- Al3Pd2Ca2 [C2/m]: r²SCAN absolute value of eQV_zz/h at the palladium nucleus 144 MHz, maximum palladium nuclear quadrupole resonance (NQR) frequency 40.4 MHz
- KGeTaS5 [P-1]: r²SCAN cell volume per atom 25.3 Å³/atom
- cubic GeTe [Fm-3m]: HSE06 (remark: doubtful) calculated direct band gap 0.463 eV
- C14H18Cl2N2 [C2]: r²SCAN+rVV10 EFG V_zz (N) 2.48 ×10²¹ V/m², asymmetry parameter of the electric field gradient at N 0.31, absolute value of eQV_zz/h at the nitrogen nucleus 1.23 MHz, maximum nitrogen nuclear quadrupole resonance (NQR) frequency 1.01 MHz, EFG V_zz (Cl) -3.52 ×10²¹ V/m², asymmetry parameter of the electric field gradient at Cl 0.10
- NiCo4 [I4/m]: PBEsol majority-spin plasma energy 5.2 eV, N(E_F) for majority spin 0.15 per eV per atom, EPC constant λ (majority spin) 0.063, spin-resolved λ_tr for the majority channel 0.06, minority-spin plasma energy 3.2 eV, minority-spin electronic density of states N_↓(E_F) 0.95 per eV per atom
- Ga3IrY2 [P63/mmc]: r²SCAN shear modulus G 57 GPa, Young's modulus 143 GPa
- AuKI6 [P-1]: r²SCAN+rVV10 K 3p orbital occupancy per atom 6.0, VBM-referenced center of mass of the occupied K 3p partial DOS -13.20 eV, Au 5d orbital occupancy per atom 9.4, VBM-referenced center of mass of the occupied Au 5d partial DOS -4.22 eV, I 5p orbital occupancy per atom 5.2, VBM-referenced center of mass of the occupied I 5p partial DOS -1.77 eV
- Ba2Zn2ClF7 [P21/m]: r²SCAN+SOC energy separation of the spin-split valence bands 0.00 meV, k-linear spin-splitting coefficient of the valence band 0.00 eV Å, spin-splitting energy ΔE (CB) 0.00 meV, CB spin-splitting coefficient α 0.00 eV Å
- MnSrBaSe3(101) surface [Pnma], top layer Sr, then 2 Se and BaSe: r²SCAN+rVV10 sphere-integrated magnetisation of the outermost manganese atoms 4.12 μB
- 2H-WSe2 [P63/mmc], Se on W's site: DD-RSH-CAM E_ZPL (hole capture, initial charge -1) 0.90 eV, Franck–Condon relaxation energy on hole trapping by the -1 charge state 0.03 eV, PL peak position for radiative hole capture by the -1 charge state 0.87 eV, free-to-bound emission linewidth at 300 K (hole capture in charge state -1) 0.10 eV
- Sn5In6Mg [Cmmm]: r²SCAN electronic density of states N(E_F) with SO coupling 0.45 per eV per atom
- RePa3Cs2O12 [R-3m]: r²SCAN shifted to the HSE06 gap index of refraction at 589 nm for light polarized perpendicular to the c-axis 2.11, n_c(589 nm) 2.09
- BeZnMgS3 [P21]: r²SCAN+rVV10 volumetric mass density 2.92 g/cm3, formation energy with respect to competing phases 42 meV/atom, cohesive energy E_c 4.03 eV per atom
- AlSr2BaO4F [I4/mcm], oxygen monovacancy: DD-RSH-CAM (remark: further charges may be stable) double acceptor level (1-/2-) above E_v 7.56 eV, double acceptor level (1-/2-) below E_c 0.31 eV
- mawsonite SnFe2Cu6S8, ε_biax = +3% in the (001) plane, all other strains zero: HSE06 (remark: not the ground state) calculated energy gap 0.00 eV
- Ca5Ge2N6 [C2/m]: r²SCAN formation energy with respect to competing phases 15 meV/atom